Calculated properties

CsRuIrAs2 [P42/mmc, No. 131] | r2SCAN meta-GGA | unit-cell volume (10 atoms): 243.5 Å³ | volume per atom: 24.35 Å³
Cu2MgGeTe4 [I-42m, No. 121] | HSEsol | unit cell volume: 443.4 Å³ | number of formula units Z: 2
LaCuAl3 [I4mm, No. 107] | GGA-PBE | conventional cell volume: 198.0 Å³ | number of atoms in the cell: 10
SrCuTeF [P4/nmm, No. 129] | r²SCAN+rVV10 | unit cell volume: 162.3 Å³ | number of atoms in the cell: 8